Task: estimate the r2SCAN+rVV10 result for monoclinic Ba2CaYSe4 (No. 10).
Answer: unit cell volume (8 atoms) 235.8 Å³

Q: What does r2SCAN give for orthorhombic NiPtGe (No. 62)?
A: The unit cell volume is 162.6 Å³ and the number of formula units Z is 4.

Task: estimate the PBE result for cubic ZrTaCl6 (No. 225).
Answer: unit cell volume 942.7 Å³ and number of atoms in the cell 32

Q: What does r2SCAN+D3 give for cubic TlMnCl3 (remark: D3 may have made this false)?
A: The unit cell volume is 125.9 Å³ and the number of atoms in the cell is 5.

Task: estimate the BEEF-vdW result for hexagonal PdS (No. 194).
Answer: cell volume 67.54 Å³, number of formula units Z 2 and volume per atom 16.89 Å³

Q: What does PBE give for tetragonal Sm4Mn3Sb8 (No. 121)?
A: The conventional cell volume is 778.8 Å³, the number of atoms in the cell is 30 and the volume per atom is 25.96 Å³.

Q: What does MACE-MPA-0+D3(BJ) (machine-learned potential) give for LiTaSe3 (Pnma) (remark: doubtful: it relaxed to a cell whose proportions differ from the given one's by over 8%)?
A: The cell volume is 400.8 Å³ and the number of formula units Z is 4.

Q: What does r2SCAN0 give for trigonal MgSiF6 (No. 149)?
A: The unit-cell volume is 80.32 Å³ and the number of atoms in the cell is 8.

Task: estimate the PBE result for B2 LuAu (No. 221).
Answer: unit-cell volume 44.16 Å³, number of formula units Z 1 and volume per atom 22.08 Å³

Q: What does r2SCAN+rVV10 give for monoclinic PuO2(SO4) (No. 15)?
A: The unit cell volume is 485.1 Å³ and the number of atoms in the cell is 32.

Task: estimate the BEEF-vdW result for monoclinic Mg4ZnS2Te2Se (No. 8).
Answer: unit cell volume 548.8 Å³, number of formula units Z 2 and volume per atom 27.44 Å³

Task: estimate the r2SCAN result for rhombohedral CdB2PbO6 (No. 148).
Answer: unit cell volume (hexagonal axes, 30 atoms) 339.1 Å³